DFT results

Compound & Space group & Theory & Remark & Result \\
\hline
LiMoSe2 & F-43m & DFT-r2SCAN & - & total magnetic moment per formula unit 0.00 μB \\
VPd2Pt & P4/mmm & MS-B86bl & other calculations of this phase find no net moment & magnetic moment per formula unit 1.21 μB \\
Fe$_4$KO$_7$ & P312 & r²SCAN+U & - & net magnetisation 0.00 μB per formula unit \\
Co$_4$Rh & I4/m & SOGGA & - & magnetic moment per formula unit 7.51 μB \\
Pd$_7$Fe & Fm$\bar{3}$m & BEEF-vdW & - & magnetic moment 5.36 μB per formula unit \\
Al$_3$FeSc$_4$ & P4/mmm & DFT-r2SCAN & the magnetic order is undecided & total magnetic moment per formula unit 1.00 μB \\
Mn$_3$Li$_5$F$_{12}$ & P1 & r²SCAN+U & - & net moment per formula unit 4.0 μB \\
CaLi$_3$Si$_8$ & P$\bar{3}$m1 & DFT-r2SCAN & - & net moment 0.00 μB/formula unit \\
YBa$_3$O$_4$ & C2/m & DFT-r2SCAN & - & total magnetic moment 0.00 μB per formula unit \\
cobalt dichloride & C2/m & r²SCAN0 & not the ground state & net moment 0.00 μB/formula unit \\
Pt$_4$CoFe$_2$Mn & P4/mmm & DFT-r2SCAN & - & magnetic moment per formula unit 5.54 μB \\
Rh2Co3Ni & C2/m & DFT-HSE06 & another spin order may be lower & total spin moment per formula unit 9.26 μB \\
Mo$_7$O$_{43}$P$_{12}$ & Cm & DFT-r2SCAN & the magnetic order is undecided & net magnetic moment 4.58 μB/formula unit \\
AuK$_3$H$_5$ & I4/mcm & DFT-r2SCAN & - & net magnetic moment 0.00 μB per formula unit \\
FeYRbBr$_6$ & C2 & r²SCAN+U+rVV10 & - & net magnetic moment 0.00 μB/formula unit \\
Nb$_2$TiBi$_2$Ba$_2$O$_{12}$ & R$\bar{3}$m & DFT-HSE06 & - & magnetic moment 0.00 μB/formula unit \\
CsSbSe$_2$ & C2/c & r²SCAN+rVV10 & - & total spin moment per formula unit 0.00 μB \\
FeK$_2$Ge$_3$Se$_8$ & P2$_1$ & MS2 & - & total spin moment 0.00 μB/formula unit \\
AsSe$_2$ & C2 & DFT-r2SCAN & - & total magnetic moment 0.00 μB/formula unit \\
V3Ni5Pt4 & I4/mmm & DFT-r2SCAN & - & total magnetic moment per formula unit 0.00 μB \\
OsRuZr$_4$Si$_4$ & Cm & DFT-r2SCAN & - & magnetic moment 0.00 μB per formula unit \\
molybdenum(II) chloride & C2/m & r²SCAN+D4 & - & net magnetic moment 0.00 μB per formula unit \\
Ni$_9$Rh$_2$Cr & P4/mmm & DFT (LDA) & another spin order may be lower & total magnetic moment per formula unit 2.92 μB \\
NiAsP & P2$_1$/c & DFT-r2SCAN & - & net magnetic moment 0.00 μB per formula unit \\